2D heterostructure W0.75Mo0.25Se2/MoSeTe by r2SCAN+rVV10 with HSE06 band edges (remark: this method failed a lab check: barrier for holes) → valence band offset Ev(MoSeTe) − Ev(Mo0.25W0.75Se2) 0.320 eV
2D heterostructure BiOI/WSi2N4 by r2SCAN+rVV10 with HSE06 band edges (remark: this method failed a lab check: barrier for holes) → valence band offset Ev(WSi2N4) − Ev(BiOI) 1.11 eV
2D heterostructure MoTeSe/PtSeS by r2SCAN+rVV10 with HSE06 band edges (remark: this method failed a lab check: barrier for holes) → valence band offset Ev(PtSeS) − Ev(MoTeSe) -0.884 eV
2D heterostructure ZrSeS/W0.25Mo0.75Se2 by r2SCAN+rVV10 with HSE06 band edges (remark: this method failed a lab check: barrier for holes) → valence band offset Ev(Mo0.75W0.25Se2) − Ev(ZrSeS) 0.664 eV
2D heterostructure GaSe/MoTeS by r2SCAN+rVV10 with HSE06 band edges (remark: this method failed a lab check: barrier for holes) → valence band offset Ev(MoTeS) − Ev(GaSe) 0.136 eV
2D heterostructure TiNBr/PtTeS by r2SCAN+rVV10 with HSE06 band edges (remark: this method failed a lab check: barrier for holes) → valence band offset Ev(PtTeS) − Ev(TiNBr) 0.449 eV
2D heterostructure MoSeTe/SnS2 by r2SCAN+rVV10 with HSE06 band edges (remark: unreliable, as it has next to no gap; this method failed a lab check: barrier for holes) → valence band offset Ev(SnS2) − Ev(MoSeTe) -2.256 eV
2D heterostructure MoS2/WSeTe by r2SCAN+rVV10 with HSE06 band edges (remark: this method failed a lab check: barrier for holes) → valence band offset Ev(WSeTe) − Ev(MoS2) 1.497 eV
2D heterostructure MgI2/SnS2 by r2SCAN+rVV10 with HSE06 band edges (remark: this method failed a lab check: barrier for holes) → valence band offset Ev(SnS2) − Ev(MgI2) -0.627 eV
2D heterostructure PtTeSe/PtS2 by r2SCAN+rVV10 with HSE06 band edges (remark: this method failed a lab check: barrier for holes) → valence band offset Ev(PtS2) − Ev(PtTeSe) -1.25 eV
PbO on MoS2 by r2SCAN+rVV10 with HSE06 band edges (remark: this method failed a lab check: barrier for holes) → valence band offset Ev(MoS2) − Ev(PbO) -0.644 eV
SnSe on PtSeS by r2SCAN+rVV10 with HSE06 band edges (remark: unreliable, as it has next to no gap; this method failed a lab check: barrier for holes) → valence band offset Ev(PtSeS) − Ev(SnSe) -1.52 eV
2D heterostructure W0.5Mo0.5Se2/SnS2 by r2SCAN+rVV10 with HSE06 band edges (remark: this method failed a lab check: barrier for holes) → valence band offset Ev(SnS2) − Ev(Mo0.5W0.5Se2) -1.906 eV
2D heterostructure PtTe2/W0.25Mo0.75Se2 by r2SCAN+rVV10 with HSE06 band edges (remark: this method failed a lab check: barrier for holes) → valence band offset Ev(Mo0.75W0.25Se2) − Ev(PtTe2) -0.975 eV